Computed values

formula & symmetry & method & result \\
\hline
GaP (gallium monophosphide) & P4_2/mnm & SevenNet-l3i5+D3(BJ) (machine-learned potential) & volume of the unit cell (8 atoms) 171.0 Å³ \\
Mo1 W6 & C2/m & PET-MAD-S 1.6 (machine-learned potential) & volume of the unit cell (14 atoms) 222.7 Å³ \\
Co2 W1 & Cmcm & HSE06 & volume of the unit cell (Z = 4) 140.7 Å³ \\
Al1 Ga1 N2 & Pmn2_1 & PET-OMat-S (machine-learned potential) & volume of the unit cell 89.44 Å³; number of atoms in the cell 8 \\
Fe1 Sb3 Se3 Te1 Y8 & C2/m & PBEsol & volume of the unit cell (Z = 2) 829.7 Å³; volume per atom 25.93 Å³ \\
Ca1 Ga1 Ge1 Pd1 & R3m & PBEsol & volume of the unit cell (hexagonal axes) 245.7 Å³; number of atoms in the cell 12 \\
Li6 O5 Ti1 & I4mm & r2SCAN & volume of the unit cell 209.0 Å³; number of atoms in the cell 24 \\
beta-gallium monosulfide & - & PBE+D3(BJ) & volume of the unit cell 171.8 Å³; number of atoms in the cell 8 \\
C5 Si4 Sn1 & R3m & GFN1-xTB (tight binding) & volume of the unit cell (hexagonal axes) 349.0 Å³; number of formula units Z 3 \\
C2 K2 Mg1 O6 & R-3m & MACE-MPA-0 (machine-learned potential) & volume of the unit cell (hexagonal axes, 33 atoms) 424.9 Å³ \\
SrCaSn2O6 & P4/mmm & PBE & volume of the unit cell 136.7 Å³; number of atoms in the cell 10 \\
Co1 Eu1 Ga2 Mn2 & P6/mmm & PBE+U & volume of the unit cell (18 atoms) 308.2 Å³ \\
KFe2As2 & I4/mmm & PBEsol & volume of the unit cell (Z = 2) 188.9 Å³ \\
Rb2K2CdBi2 & R-3m & PET-OMat-S (machine-learned potential) & volume of the unit cell (hexagonal axes, Z = 3) 1074 Å³; volume per atom 51.15 Å³ \\
B4 Ni1 Zr1 & Cmmm & r2SCAN & volume of the unit cell (Z = 4) 212.7 Å³ \\
Ga2 O7 Si2 & C2/m & PET-OMat-S (machine-learned potential) & volume of the unit cell 237.0 Å³; number of atoms in the cell 22 \\